With r2SCAN+rVV10, we obtain for C15H11CrNO3 (space group P-1, no. 2) an atomic volume of 10 A^3/atom.

Calculations on Th2N3H (space group P3m1, no. 156) with r2SCAN yield an atomic volume of 14 A^3/atom.

Calculations on In7Zn2 (space group P-31m, no. 162) with HSE12s yield an atomic volume of 24 A^3/atom.

With r2SCAN, we obtain for Ca3Zn4Ge2 (space group C2/m, no. 12) an atomic volume of 21 A^3/atom.